We ran DFT (LDA) on YRhC2 [Amm2, orthorhombic] (uniaxial [010] strain of -1%) and found that its density of states within about 0.2 eV of the Fermi energy is 0.194 states/eV per atom.

We ran DFT-r2SCAN on CaCuIn [P-62m, hexagonal] and found that its T_lum (film thickness 10 nm) is 33 %, its width of the hyperbolic region is 0.00 eV and its interband ε_2 averaged over 800–2500 nm is 34.

We ran DFT-r2SCAN on Y4Co [Fdd2, orthorhombic] and found that its avg. Bader vol. (Y) is 27.9 Å^3 and its avg. Bader vol. (Co) is 35.8 Å^3.

When Ta4InSnC2 [P-6m2, hexagonal] is calculated with DFT-HSE06, the incompressibility is 191 GPa.